Q: What does HSE06 hybrid DFT give for RbClF in I4/mmm, No. 139?
A: The a-axis lattice constant is 4.020 Å, the c is 19.11 Å, the crystal density is 3.010 g/cm3, the ⟨d_NN⟩ is 2.430 Å and the shortest interatomic distance d_min is 2.025 Å.

Q: What does HSE06 with spin–orbit coupling give for holes in SrAlH5 in Pbcm?
A: The thermopower S with 1e+18 carriers/cm³ at 900 K is 717 μV/K, the thermopower S with 1e+19 carriers/cm³ at 900 K is 520 μV/K, the thermopower S with 1e+20 carriers/cm³ at 900 K is 334 μV/K and the thermopower S with 1e+21 carriers/cm³ at 900 K is 190 μV/K.

Task: estimate the HSE12s result for SnSi2 in I4_1/amd, No. 141.
Answer: calculated E_gap 0.55 eV

Q: What does r2SCAN meta-GGA give for FeNiPt6 in I4/mmm, No. 139?
A: The DOS near E_F (about ±0.2 eV) is 0.626 states/eV per atom, the spin polarization near E_F is -25.45 % and the max. atomic spin moment m_s is 3.435 μ_B.

Task: estimate the HSE06 hybrid DFT result for CuSc2SbO6 in R3, No. 146.
Answer: calculated minimum direct energy gap 2.70 eV, calculated band gap including spin-orbit coupling 2.53 eV and calculated smallest direct gap including spin–orbit coupling (SOC) 2.60 eV

Q: What does r2SCAN+rVV10 give for Cs2AlBS4 in Fddd, No. 70?
A: The effective electron mass in the a direction is 0.54 m_e, the b-axis electron effective mass is 0.71 m_e and the conduction-band effective mass along c is 2.7 m_e.

Q: What does r2SCAN with HSE06 band edges give for Si on Al's site in CuAlTeS in Cc (in the growth that favours it most)?
A: The midgap formation energy is 1.25 eV.

Q: What does r2SCAN meta-GGA give for Sc4HfIr5 in P4/mmm, No. 123?
A: The L* (CIELAB colour) is 75, the color coordinate a* is 6, the colour coordinate b* is 15 and the chroma C* is 16.

Task: estimate the DFT (PBEsol) result for Sc2N in P-3m1, No. 164.
Answer: bulk modulus B 101 GPa

Task: estimate the r2SCAN meta-GGA result for AgScSnSeS2 in Cmcm.
Answer: bulk modulus B 43 GPa

Q: What does r2SCAN+rVV10 give for amorphous In39Zn36Sn25 oxide (remark: a learned potential made the glass)?
A: The Cahill-Pohl minimum thermal conductivity at room temperature is 0.91 W m⁻¹ K⁻¹, the Cahill-Pohl minimum thermal conductivity at high temperature is 1.0 W m⁻¹ K⁻¹, the longitudinal sound velocity v_l is 5.06 km/s and the transverse elastic wave velocity is 2.44 km/s.

Q: What does r2SCAN+rVV10 give for CsCe2S6 in Amm2, No. 38?
A: The orbital-resolved DOS at E_F for Ce 5d (eV⁻¹ per Ce atom) is 0.041, the orbital-resolved DOS at E_F for Ce 4f (eV⁻¹ per Ce atom) is 2.27 and the orbital-resolved DOS at E_F for S 3p (eV⁻¹ per S atom) is 0.013.